When YBi2O4F (P4/mmm) is calculated with r²SCAN, the field gradient Vzz (Y) is -3.59 ×10²¹ V/m², the field gradient's asymmetry (Y) is 0.00, the field gradient Vzz (Bi) is -32.5 ×10²¹ V/m², the field gradient's asymmetry (Bi) is 0.00, the quadrupole coupling size (Bi) is 332 MHz and the highest NQR line (Bi) is 55.3 MHz.

When Zn2Ga6Sn (No. 123) is calculated with r²SCAN, the interband ε2 (3 eV) is 6.4 and the interband ε2 (5 eV) is 1.5.

We ran r²SCAN on La2MgFe2 (Cmmm) and found that its interband ε2 (0.5 eV) is 42, its interband ε2 (0.75 eV) is 36, its interband ε2 (1 eV) is 35, its interband ε2 (1.25 eV) is 33, its interband ε2 (1.5 eV) is 26 and its interband ε2 (2 eV) is 18.

We ran r2SCAN+rVV10 on Mg5BiSb2 (No. 71) and found that its wavelength (dip in reflectance) is 460 nm and its reflectance (dip in reflectance) is 43 %.

When matlockite-type BaHBr is calculated with r2SCAN+rVV10, the net moment is 0.00 μB/atom.

We ran r²SCAN on calcite-type ScBO3 (absolute temperature 300 K) and found that its lattice thermal conductivity within one 100 nm grain (a) is 13 W/(m K), its lattice thermal conductivity within one 100 nm grain (b) is 13 W/(m K) and its lattice thermal conductivity within one 100 nm grain (c) is 11 W/(m K).

We ran r2SCAN+rVV10 on Rb4NpPu3S8 (No. 166) and found that its magnetisation is 0.49 T.

We ran r2SCAN+rVV10 on Im-3m Nb(110) on Pmn21 WTe2(001) and found that its work of separation is 1.56 J/m², its shortest distance across is 2.76 Å and its contact potential is 0.107 eV.